We ran GGA-PBE on Si1 V1 (No. 216) (remark: doubtful; another spin order may be lower) and found that its magnetic moment per formula unit is 0.59 μB. When Br8 Cu2 Hf1 K1 (No. 2) is calculated with r²SCAN+U+rVV10, the magnetic moment per formula unit is 0.00 μB.